## Ta2NiAs (P21/m)
DFT-PBEsol results
electronic DOS in a window of about ±0.2 eV centered on the Fermi energy: 0.519 states/eV per atom

## tantalum niobium germanide (Ta₂Nb₃Ge) (R3̄m)
DFT-PBEsol results
remark: without LO-TO splitting
highest-frequency Γ mode without LO–TO splitting: 366 cm⁻¹

## Sb₂Se₃ (P2₁/m)
r²SCAN+rVV10 results
average volume of antimony atoms by Bader partitioning: 23.3 Å3
average volume of selenium atoms by Bader partitioning: 31.4 Å3

## Ti-Rh compound TiRh₃ (Pm3̄m), uniaxial [001] strain of +3%, laterally clamped
PET-OMAD-S (machine-learned potential) results
wavenumber of the lowest-lying optical phonon at the Brillouin zone centre (negative if imaginary): 150.4 cm⁻¹

## LaAsO₃ (P2₁/m), evaluated at temperature T = 300 K
DFT-r2SCAN results
median MFP of heat-carrying phonons: 4.9 nm
median vg of heat-carrying phonons: 2.6 km s⁻¹
median phonon scattering time for heat-carrying modes: 2.0 ps

## beryllium cadmium telluride (BeCd₆Te₇) (R3)
r²SCAN-L results
effective mass of electrons: 0.11 m0

## LiNdGeO₄ (Pbcn)
DFT-r2SCAN results
conduction-band Fröhlich electron–phonon coupling constant: 2.08
polaronic binding energy of a conduction electron: 132 meV
effective mass of the electron polaron: 0.71 m0
hole Fröhlich coupling constant: 6.22
effective LO phonon energy ħω_LO: 62 meV

## silver indium gallium bromide (AgInGa₂Br₈) (P3̄)
r²SCAN+rVV10 results
effective mass of electrons in the (001) plane: 0.42 m0
me*[001]: 0.45 m0

## CaLaFeMoO₆ (Pc)
r²SCAN+U results
stiffness coefficient c46: 4.5 GPa

## hafnium tantalum silicide (HfTa₂Si) (Cmcm)
DFT-r2SCAN results
unscreened free-electron (Drude) plasma energy: 3.09 eV
minimum principal-axis bare plasma energy ħω_p,min: 2.79 eV
lowest plasmon energy: 19.45 eV
solar absorptance of an opaque sample: 44 %
luminous transmittance of a 10 nm thick film: 22 %
hyperbolic bandwidth: 0.00 eV

## Ba3Mg2Au4In2 (P-3m1)
DFT-r2SCAN results
reflectivity (450 nm): 61 %
reflectivity (550 nm): 67 %
reflectivity (633 nm): 62 %
reflectivity (650 nm): 62 %

## Zr-Au-Cu compound ZrAuCu (P6̄m2)
EAM (force field) results
Hill-averaged shear modulus GH: 24.94 GPa
Hill-averaged Young's modulus: 69.97 GPa
C11: 151.9 GPa
C12: 108.0 GPa
C13: 89.71 GPa
C33: 204.4 GPa

## cesium terbium bismuth telluride (Cs₃TbBi₂Te₆) (C2/m)
r²SCAN+rVV10 results
effective mass of electrons: 0.46 m0

## SbPS (P1)
r²SCAN and r²SCAN+rVV10 results
static dielectric constant κ: 11.7

## Pu₂NBr₃ (C2/m)
r²SCAN+rVV10 results
magnetic moment per atom: 1.67 μ_B/atom

## rhodium oxide (Rh₂O₃) (Pbcn)
DFT-r2SCAN results
occupation n_4d per Rh atom: 7.3
occupied Rh 4d band centre relative to the VBM: -2.55 eV
occupation n_2p per O atom: 4.8
occupied O 2p band centre relative to the VBM: -5.24 eV

## Ba-Pd-Pt compound Ba₁₂Pd₅Pt (C2/m), (001) face, top layer 3 Ba, then Pd₂Pt and, on the other side, top layer 3 Ba, then 3 Pd
r²SCAN+rVV10 results
avg. surface energy γs: 0.28 J/m2
cleavage energy per unit area: 34.9 meV/Å²
average isotropic surface stress (positive = tensile): -0.1 N/m

## V-Co-Ga compound V₂Co₉Ga (P4/mmm)
DFT-r2SCAN results
Fermi-level density of states: 0.73 per eV per atom

## Si₂S (Cmcm), 2 GPa
DFT-HSE06 results
theoretical lowest direct bandgap: 0.540 eV

## C (P6/mmm), sheet, 4 layers
rev-vdW-DF2 results
energy of cleavage: 0.31 J/m2

## Hg₃PaS₂Cl₆ (C2/m)
r²SCAN+rVV10 results
μ_0M_s: 0.032 T
DOS spin polarization at EF: 79 %

## La-Pd-In compound LaPd₆In (P4/mmm)
DFT-r2SCAN results
ΔHf: -0.64 eV/atom

## barium copper phosphide (Ba₂CuP₂) (Cmc2₁), [100], [001] shear strain component = +1.5%
DFT-HSE06 results
theoretical Eg: 0.00 eV

## h-BN (P6₃/mmc), Mg-N pair (Mg(B)–N(B))
DFT-HSE06 results
remark: Mg_B–N_B(-2) has rearranged away from the named sites; some electrons of Mg_B–N_B(-2) may be the host's own; the host may rearrange around Mg_B–N_B(-2)
ε(−/2−) − Ev: 5.06 eV
Ec − ε(−/2−): 0.49 eV

## barium calcium copper oxide (BaCaCuO₃) (C2/m)
DFT-r2SCAN results
E_above_hull: 39 meV atom⁻¹
atomisation energy per atom: 5.03 eV/atom
mass density: 5.48 g/cm^3

## sodium beryllium oxide (Na₆Be₂O₅) (P4₂/mnm)
DFT-r2SCAN results
DOS effective mass md* of the conduction band: 0.44 m0
CB effective density of states at 300 K: 7.4e+18 per cm³
splitting between the lowest and second-lowest conduction bands: 1.04 eV
effective mass of a hole (m*h): 4.0 m0
valence-band density-of-states effective mass: 19 m0
effective valence band density of states (300 K): 2.1e+21 per cm³

## silver indium tin sulfide (Ag₂InSnS₄) (Pmn2₁)
r²SCAN+rVV10 results
stiffness coefficient c11: 97.9 GPa
stiffness coefficient c12: 53.0 GPa
stiffness coefficient c13: 50.0 GPa
stiffness coefficient c22: 57.8 GPa
stiffness coefficient c23: 32.1 GPa
stiffness coefficient c33: 73.3 GPa

## bismuth gallium telluride (BiGaTe) (Cm)
r²SCAN+rVV10 shifted to the HSE06 gap results
theoretical onset–gap separation (E_onset − E_gap): 0.30 eV
direct absorption edge (α = 10 μm⁻¹): 1.34 eV
direct absorption coefficient at 589 nm: 48 per μm
ideal solar cell efficiency for a 0.5 μm thick absorber with direct absorption only: 15.2 %

## cubic AlP(111)B covered by cubic AlAs(111)A, fit 3
r²SCAN+rVV10 results
remark: not checked against measurements
Ev(AlAs) - Ev(AlP): 0.59 eV
Ec(AlAs) - Ec(AlP): 0.38 eV

## Ca-Mg-In compound CaMgIn₃ (I4̄m2)
DFT-r2SCAN results
Fermi-level density of states: 0.22 per eV per atom

## Mn-Pd compound Mn₃Pd₁₁ (C2/m)
SevenNet-l3i5 (machine-learned potential) results
remark: without LO-TO splitting
highest-frequency Γ mode without LO–TO splitting: 230 cm⁻¹

## barium indium oxide (Ba₂InO₄) (I4/mmm)
DFT-r2SCAN results
5d-projected local density of states at the Fermi level per eV per barium atom: 0.030
5s-projected local density of states at the Fermi level per eV per indium atom: 0.004
5p-projected local density of states at the Fermi level per eV per indium atom: 0.011
2p-projected local density of states at the Fermi level per eV per oxygen atom: 0.58